DFT results

Calculations on a film of I4_1/amd TbPO4(100) on R-3m NiCl2(0001) with r²SCAN+rVV10 with HSE06 band edges (remark: 4f levels left out) yield a band offset VBM(TbPO4) − VBM(NiCl2) of -0.489 eV and a band offset CBM(TbPO4) − CBM(NiCl2) of 3.19 eV.
Calculations on Al4B2N4AsP (Cm) with BLYP+D3(BJ) yield a calculated bandgap of 0.97 eV.
With DFT-PBEsol, we obtain for Ge5Si2 (R3m) (at 4.5 gigapascals) an atomic volume of 20.8 Å3/atom.
Calculations on Cs2ZnGe3Te8 (P2_12_12_1) with LAK yield a formation energy per atom of -0.49 eV atom⁻¹.
With SevenNet-0 (machine-learned potential), we obtain for VMnCoNi (Pmmm) (remark: doubtful: it relaxed to a cell whose proportions differ from the given one's by over 8%; without LO-TO splitting) a maximum zone-center phonon frequency (no LO-TO splitting) of 212 1/cm.
With DFT (r2SCAN), we obtain for beta-Y2NCl3 (temperature: 300 K) a median group velocity of heat-carrying phonons along the direction of highest thermal conductivity of 2.2 km s⁻¹ and a κ-weighted median phonon lifetime for transport along the most conductive direction of 7.5 ps.
With hybrid DFT (HSE06), we obtain for the Sr_Hf-F_i complex in monoclinic hafnia (remark: Sr_Hf–F_i can rearrange into a lower defect; shallow levels aren't counted) a most negative stable charge state of -3 e.
With PET-MAD-S 1.6 (machine-learned potential), we obtain for RaSr2Se3 (P-3m1) (+2% equibiaxial strain in (11-20)) a strain energy per atom of 6.223 meV atom⁻¹ and an average of the two in-plane principal stresses (tension taken as positive) of 1.405 GPa.
With DFT (r2SCAN), we obtain for CrNi14Zn (P4/mmm) a ρλ product along the least favorable axis of 11.5 ×10⁻¹⁶ Ω m² and a current spin polarisation P of 19 %.
Calculations on Sr2MgHfS5 (Cmc2_1) with DFT (r2SCAN) yield an elastic constant C44 of 28.0 GPa, an elastic constant C55 of 23.7 GPa and an elastic constant C66 of 32.2 GPa.
With r²SCAN+rVV10, we obtain for Cs3ScS3 (C2/m) a principal EFG component Vzz at the Sc site of 3.55 ×10²¹ V/m², a quadrupole asymmetry parameter for scandium of 0.24, a magnitude of e²qQ/h at the Sc site of 18.9 MHz and a highest pure quadrupole resonance frequency of scandium of 4.02 MHz.
With DFT (r2SCAN), we obtain for the random-alloy phase of MgSiPAs (I-42d) a mixing energy per atom (ΔE_mix) of 4.2 meV atom⁻¹, an interaction parameter Ω of 0.033 eV per shared site, a mass per unit volume of 2.98 g cm⁻³ and a unit-cell volume increase over the Vegard value of -0.1 %.
Calculations on Mg2Rh3Bi (P-3m1) with DFT (r2SCAN) yield a formation energy per atom of -0.43 eV atom⁻¹.
Calculations on CaGeF6 (R-3) with DFT (r2SCAN) yield an energy above the convex hull of 0.0 meV atom⁻¹, an E_coh of 4.71 eV atom⁻¹ and a mass per unit volume of 3.28 g cm⁻³.
With BEEF-vdW, we obtain for Ti6CoCuRh4 (I4/mmm) a density of states within about 0.4 eV of the Fermi energy of 1.207 states/eV per atom, a spin polarization near EF of 8.36 % and a maximum local spin moment of 1.181 Bohr magnetons.
Calculations on MgAu6 (P4/mmm) with DFT (r2SCAN) yield a formation energy per atom of -0.17 eV atom⁻¹.
With r²SCAN+rVV10, we obtain for a PtSeS/PdS2 van der Waals heterostructure an E_bind of 16.1 meV/Å², a d_interlayer of 3.16 Å and a dipole-induced potential step at the interface of 0.193 eV.
With DFT (r2SCAN), we obtain for Ta2Ni3Ir3 (Pmmm) a modulus of rigidity (G) of 144 GPa, an E of 371 GPa, a Poisson's ratio σ of 0.29, a mass per unit volume of 17.1 g cm⁻³, a bulk modulus −V(∂P/∂V) of 289 GPa and a universal elastic anisotropy index of 0.34.
With r²SCAN+rVV10 with HSE06 band edges, we obtain for a S_Se center in GaSe2 (P1) (1a site at x = 0.84, y = 0.42, z = 0.97, growth conditions giving the lowest defect formation energy) a defect formation energy ΔHD,q (q = 0, EF = EV) of 0.06 eV.
With DFT (LDA), we obtain for SnGe3 (Cmcm) (remark: doubtful: it includes the strain energy of another functional's geometry) a formation energy per atom of 0.03 eV atom⁻¹.
With r²SCAN with hybrid band edges, we obtain for amorphous Sc0.9Nd0.1O1.29N0.14 on GaN (remark: a learned potential made the glass; this method failed a lab check: barrier for electrons; 4f levels left out) a band offset CBM(Sc0.9Nd0.1O1.29N0.14) − CBM(GaN) of 1.657 eV.
With DD-RSH-CAM, we obtain for interstitial Mo in MoO3 (Pna21) a transition level ε(+6/+5) measured from the VBM of 2.65 eV and a transition level ε(+6/+5) measured down from the CBM of 1.25 eV.
With r²SCAN+U, we obtain for cobalt orthovanadate(110) surface (Cmc2_1) (O-terminated, with a half-occupied layer of O and CoVO beneath) a surface relaxation Δz of the outer O atoms (relative to the slab center, outward positive) of 0.14 Å.
Calculations on Ni5PdPt6 (Cmmm) with DFT (r2SCAN) yield a DOS at the Fermi level of 0.89 per eV per atom.